rev-vdW-DF2 run on monoclinic ZrTe3 (P21/m) finished: ρ_calc = 6.76 g/cm^3, energy above the lowest-energy combination of other phases = -28 meV/atom, DOS at the Fermi level = 0.31 per eV per atom [experiment: density = 6970 kg/m³]
DD-r2SCANH with spin-orbit coupling run on SrZnF4 (I41/a) finished: calculated electronic band gap = 11.13 eV
r2SCAN+rVV10 run on monoclinic AlBr3 (P21/c) finished: calculated electronic band gap = 4.58 eV
r2SCAN, of the electrons alone, at long wavelengths run on SnP2S6 (C2) finished: index of refraction = 2.459, Δn = 0.459